Calculated properties

Q: What does r2SCAN give for La2MgRh4Bi3 (P-4m2)?
A: The volume of the conventional unit cell (Z = 1) is 225.4 Å³ and the volume per atom is 22.54 Å³.

Task: estimate the PBEsol result for ScAlCO (P63mc).
Answer: volume of the conventional unit cell 92.15 Å³, number of atoms in the cell 8 and volume per atom 11.52 Å³

Q: What does PET-OMat-S+D3(BJ) (machine-learned potential) give for Sc2GeSe4 (R-3m)?
A: The volume of the conventional unit cell (hexagonal axes, Z = 3) is 520.2 Å³ and the volume per atom is 24.77 Å³.

Q: What does r2SCAN give for KTl2TaSe4 (I-42m)?
A: The volume of the conventional unit cell is 511.1 Å³ and the number of atoms in the cell is 16.